Hf2Au on diamond(001) by r²SCAN -> specific interface energy γi 3.04 J/m2
TaC on an AlN(0001) substrate by r²SCAN -> specific interface energy γi 1.62 J/m2